When RbK2Tl2Cl5 (Immm) is calculated with r²SCAN+rVV10, the ΔE_hull is 16 meV atom⁻¹, the atomisation energy per atom is 3.24 eV atom⁻¹, the ρ_calc is 3.90 g/cc and the ΔH_f (incl. SOC) is -1.806 eV atom⁻¹.

We ran r²SCAN + spin-orbit coupling on Ag2MgGeTe4 (I-42m) (remark: The undoped crystal's own electrons and holes change the coefficient by 10 μV/K or more up to 10¹⁸ per cm³ at 300 K, up to 10¹⁹ at 600 K and up to 10²⁰ at 900 K, and the second set's often at heavier doping and lower temperature too. Those values, of which some even have their sign reversed, hang on the gap, and on giving electrons and holes the same relaxation time. r2SCAN usually makes a gap too narrow. HSE06 gives these bands a gap of 0.60 eV) and found that its Seebeck coefficient S (undoped, DOS scattering, 300 K) is -321 μV/K, its Seebeck coefficient S (undoped, DOS scattering, 600 K) is -167 μV/K and its Seebeck coefficient S (undoped, DOS scattering, 900 K) is -106 μV/K.

We ran HSE06 on Sr2NiSO6 (I4/m) and found that its max. atomic spin moment m_s is 1.771 Bohr magnetons.

When Zr2Ga (I4/mcm) is calculated with r²SCAN, the cohesive energy E_coh is 5.26 eV atom⁻¹.

When a Ge antisite on the Cd site (Ge(Cd)) in Cd2Ge2As3P (C2) is calculated with HSE06 (remark: further charges may be stable), the double donor level (2+/+) above E_v is 0.65 eV, the double donor level (2+/+) below E_c is 0.16 eV, the donor level (+/0) above E_v is 0.77 eV and the donor level (+/0) below E_c is 0.04 eV.

We ran r²SCAN on ordered Zr0.25Ti0.75N (Pm-3m) and found that its optical reflectivity R at 450 nm is 13 %, its optical reflectivity R at 550 nm is 73 %, its optical reflectivity R at 633 nm is 87 % and its optical reflectivity R at 650 nm is 88 %.

We ran r²SCAN on 2H-CuGaO2 (P63/mmc) (at 600 K) and found that its lattice contribution to the thermal conductivity parallel to a is 10 W/mK, its κ_L,b is 10 W/mK and its lattice part of the thermal conductivity along c is 19 W/mK.

When Na8Au2Te5Cl30 (P-1) is calculated with r²SCAN+rVV10 (remark: with spin-orbit coupling), the signed distance to the hull of all other phases (positive above) is 41 meV atom⁻¹.

We ran r²SCAN+rVV10 on AsTe (Fm-3m) and found that its plasma frequency is 11.47 eV, its Fermi-surface rms average of v_F is 16.5 ×10⁵ m/s and its ρλ is 6.24 ×10⁻¹⁶ Ω m².

When ZrSe2(0001) [P-3m1] deposited on BiO2(111) [C2/c] is calculated with r²SCAN+rVV10 with HSE06 band edges, the valence band offset ΔE_v (positive if lower in BiO2) is 1.60 eV and the conduction band offset ΔE_c (positive if lower in BiO2) is 0.132 eV.

When Sr2MgPt7P3 (I-4m2) is calculated with r²SCAN, the Pt–P nearest-neighbor distance is 2.35 Å, the Mg–Pt nearest-neighbor distance is 2.82 Å, the nearest-neighbour spacing d(Pt–Pt) is 2.82 Å and the Sr–P nearest-neighbor distance is 3.08 Å.

When Hf3Au4Sn4 (I-42m) is calculated with HSE06, the calculated electronic band gap is 0.56 eV.